DFT results

Compound & Space group & Theory & Formation energy [eV per atom] \\
\hline
BaGa2As2 & P2/m & r2SCANh & -0.81 \\